{"compound": "tetragonal CuNi₄Rh₃", "space_group": "No. 139", "method": "r2SCAN", "nearest neighbours (Ni–Cu) [Å]": 2.56, "nearest neighbours (Ni–Rh) [Å]": 2.56}
{"compound": "W4SiB", "space_group": "P4/mcc", "method": "r2SCAN", "nearest neighbours (W–B) [Å]": 2.38, "nearest neighbours (Si–Si) [Å]": 2.42}
{"compound": "trigonal S₃Sc₂Y", "space_group": "No. 164", "method": "r2SCAN", "nearest neighbours (Sc–S) [Å]": 2.62, "nearest neighbours (Y–S) [Å]": 2.74}
{"compound": "monoclinic C₁₃H₁₂N₄O₂", "space_group": "No. 11", "method": "r2SCAN+rVV10", "nearest neighbours (H–N) [Å]": 1.02, "nearest neighbours (C–H) [Å]": 1.08, "nearest neighbours (C–O) [Å]": 1.23, "nearest neighbours (C–N) [Å]": 1.29, "nearest neighbours (C–C) [Å]": 1.38}